First-principles data

According to r2SCAN+rVV10, monoclinic ZrTa2Te6 (C2/m, #12) has a wavelength (dip in reflectance) of 500 nm and a reflectance (dip in reflectance) of 27 %.
At the r2SCAN+rVV10 level, monoclinic ordered WTe1.5Se0.5 (Pm, #6) (for T = 300 K) (remark: metallic, and in good metals electrons carry most of the heat; the lattice part leaves out scattering by electrons, so may be too high) shows a lattice thermal conductivity of 8.0 W/(m K), an isotopically pure lattice thermal conductivity of 8.2 W/(m K), a lattice thermal conductivity in 100 nm grains of 4.6 W/(m K), a lattice thermal diffusivity of 5.2 mm²/s, an isochoric heat capacity of 1.55 MJ/(m³ K) and a heat capacity weighted anharmonic linewidth percent of frequency of 0.68.